First-principles data

tetragonal Al$_{6}$Ni$_{4}$RhIr (I4mm) was studied in PBEsol, where its conventional cell volume (24 atoms) equals 296.2 Å³.
tetragonal Sr$_{14}$NaB$_{5}$N$_{15}$ (P4/m) was studied in r2SCAN, where its cell volume equals 609.0 Å³ and its number of atoms in the cell equals 35.
Within HSE06, Zn2Hf5O11F2 (P1) is found to have a cell volume of 227.0 Å³ and a number of formula units Z of 1.
Within r2SCAN+rVV10, CsAgAlF6 (C2) is found to have a unit cell volume (Z = 2) of 326.0 Å³.
Within r2SCAN+U, orthorhombic CoSbO$_{4}$ (P2$_{1}$2$_{1}$2) is found to have a volume of the conventional unit cell of 128.4 Å³ and a number of atoms in the cell of 12.
Within HSE06, orthorhombic InAu$_{2}$Ag$_{2}$La (Imm2) is found to have a cell volume (Z = 2) of 255.4 Å³.
Within SCAN+rVV10, cubic ZrK$_{2}$PoO$_{6}$ (Fm$\bar{3}$m) is found to have a conventional cell volume (40 atoms) of 556.0 Å³.
monoclinic N$_{3}$SO$_{2}$F (Cc) was studied in r2SCAN+rVV10, where its unit cell volume (Z = 4) equals 380.8 Å³.
orthorhombic ZnHgMg$_{2}$Po$_{4}$ (Pmn2$_{1}$) was studied in r2SCAN+rVV10, where its unit cell volume equals 566.7 Å³, its number of atoms in the cell equals 16 and its volume per atom equals 35.42 Å³.
cubic ZnO$_{2}$ was studied in r2SCAN, where its unit cell volume (Z = 4) equals 115.7 Å³.
tetragonal Sc$_{8}$As$_{3}$PSb$_{4}$ (I4/mmm) was studied in r2SCAN, where its cell volume V equals 731.0 Å³ and its number of formula units Z equals 2.
rhombohedral ZnCd$_{5}$MgTe$_{7}$ (R3m) was studied in r2SCAN, where its unit cell volume (hexagonal axes, Z = 3) equals 1431 Å³ and its volume per atom equals 34.06 Å³.
Within PET-OMAD-S (machine-learned potential), monoclinic MgSbTe$_{2}$Br (C2/m) is found to have a volume of the conventional unit cell of 617.1 Å³, a number of atoms in the cell of 20 and a volume per atom of 30.85 Å³.
monoclinic Ti$_{3}$ZrHf$_{2}$N$_{6}$ (C2/m) was studied in MS1, where its volume of the conventional unit cell equals 255.8 Å³ and its number of formula units Z equals 2.
Within r2SCAN+rVV10, triclinic Mo$_{3}$S$_{7}$ (P$\bar{1}$) is found to have a cell volume of 774.0 Å³ and a number of formula units Z of 4.
Within r2SCAN, rhombohedral GaPO$_{4}$ (R$\bar{3}$) is found to have a volume of the conventional unit cell (hexagonal axes, 108 atoms) of 2534 Å³.
trigonal GeGaSbSe (P3m1) was studied in rev-vdW-DF2, where its conventional cell volume (4 atoms) equals 109.2 Å³ and its volume per atom equals 27.30 Å³.
Within HSE06, tetragonal CdBeGe$_{2}$As$_{4}$ (I$\bar{4}$2m) is found to have a cell volume (16 atoms) of 356.8 Å³.
Within PBE, hexagonal Ni$_{5}$Sc (P6/mmm) is found to have a volume of the conventional unit cell (Z = 1) of 77.38 Å³.
Within LDA, cubic PdTe (Fm$\bar{3}$m) is found to have a unit cell volume (8 atoms) of 161.9 Å³.
Cd2SeS (P3m1) was studied in HSE06, where its unit cell volume equals 108.7 Å³ and its number of formula units Z equals 1.
triclinic VRbOBr$_{3}$Cl (P1) was studied in PBEsol, where its cell volume (7 atoms) equals 192.6 Å³.
Within revPBE, hexagonal CoTiSi (P$\bar{6}$2m) is found to have a volume of the unit cell of 118.9 Å³ and a number of atoms in the cell of 9.
rock-salt ScSb (Fm-3m) was studied in PET-OMat-S (machine-learned potential), where its volume of the unit cell (8 atoms) equals 204.7 Å³ and its volume per atom equals 25.59 Å³.
Within HSE06, monoclinic InLaF$_{4}$ (C2/c) is found to have a unit-cell volume of 552.0 Å³, a number of atoms in the cell of 24 and a volume per atom of 23.00 Å³.
Within rSCAN, trigonal PtRb$_{2}$C$_{2}$ (P$\bar{3}$m1) is found to have a cell volume V of 131.3 Å³ and a number of formula units Z of 1.
monoclinic ScLaO$_{3}$ (P2$_{1}$/m) was studied in PBE, where its unit cell volume equals 162.4 Å³, its number of formula units Z equals 2 and its volume per atom equals 16.24 Å³.
Within BEEF-vdW, orthorhombic Pd$_{2}$ZrMg (Cmcm) is found to have a conventional cell volume of 296.4 Å³ and a number of atoms in the cell of 16.
Within r2SCAN+U, orthorhombic Cr$_{3}$Fe$_{2}$O$_{12}$ (Pbcn) is found to have a conventional cell volume of 996.2 Å³ and a number of formula units Z of 4.
Within r2SCAN, orthorhombic Ir$_{2}$RuSrB$_{2}$ (Cmmm) is found to have a unit cell volume (Z = 2) of 163.7 Å³.
Within r2SCAN, NiV3S6 (P-1) is found to have a cell volume (10 atoms) of 167.1 Å³.
Within r2SCAN+SOC, orthorhombic Nb$_{2}$TaHfC$_{4}$ (Cmmm) is found to have a unit cell volume of 183.6 Å³, a number of atoms in the cell of 16 and a volume per atom of 11.47 Å³.